compound; method; remark; κ_tot at 100 K [W m-1 K-1]; κ_tot at 150 K [W m-1 K-1]; κ_tot at 200 K [W m-1 K-1]; κ_tot at 250 K [W m-1 K-1]; κ_tot at 400 K [W m-1 K-1]; κ_tot at 500 K [W m-1 K-1]
amorphous Al90La10; r²SCAN; "a learned potential made the glass; this method failed its lab check"; 4.32; 6.42; 8.51; 10.6; 17.0; 21.3